Within PBE, MnGeTe3 (R-3) is found to have a total spin moment per formula unit of 3.39 μB.
Within r2SCAN, δ-MoN (P63mc) is found to have a total spin moment per formula unit of 0.00 μB.
Within r2SCAN, BaPd2Ge2 (I4/mmm) is found to have a total spin moment per formula unit of 0.00 μB.
NaPdIn4 (Pmma) was studied in r2SCAN, where its total spin moment per formula unit equals 0.00 μB.
Within r2SCAN, α-Sr3(PO4)2 (R-3m) is found to have a total spin moment per formula unit of 0.00 μB.
Na2IrTeO6 (R3) was studied in r2SCAN (remark: the magnetic order is undecided), where its total spin moment per formula unit equals 1.0 μB.
Hf3P2S3 (C2/m) was studied in r2SCAN+rVV10 (remark: the magnetic order is undecided), where its total spin moment per formula unit equals 0.73 μB.
Within PBE+U, Co4TlGaO7 (P63/mmc) is found to have a total spin moment per formula unit of 0.00 μB.